r²SCAN+rVV10 shifted to the HSE06 gap predicts that C13H11NO [P-1] has an onset of direct absorption at 1 per μm of 4.20 eV, a computed onset above band gap of 0.12 eV, an onset of direct absorption at 10 per μm of 4.22 eV, a direct absorption at 589 nm of 0.00 per μm and an efficiency of an ideal solar cell 0.5 μm thick by direct absorption of 0.0 %. r²SCAN shifted to the HSE06 gap gives ZnScInO₄ [Imma] an onset of direct absorption at 1 per μm of 4.23 eV, a computed onset above band gap of 0.17 eV, an onset of direct absorption at 10 per μm of 5.09 eV, a direct absorption at 589 nm of 0.00 per μm and an efficiency of an ideal solar cell 0.5 μm thick by direct absorption of 0.0 %. r²SCAN+rVV10 shifted to the HSE06 gap gives NaPbBr₂Cl [Cmcm] an onset of direct absorption at 1 per μm of 4.42 eV, a computed onset above band gap of 0.19 eV, an onset of direct absorption at 10 per μm of 4.78 eV, a direct absorption at 589 nm of 0.00 per μm and an efficiency of an ideal solar cell 0.5 μm thick by direct absorption of 0.0 %. r²SCAN+rVV10 shifted to the HSE06 gap gives Cs₄OCl₂ [C2/m] an onset of direct absorption at 1 per μm of 3.95 eV, a computed onset above band gap of 1.05 eV, an onset of direct absorption at 10 per μm of 4.57 eV, a direct absorption at 589 nm of 0.00 per μm and an efficiency of an ideal solar cell 0.5 μm thick by direct absorption of 0.8 %.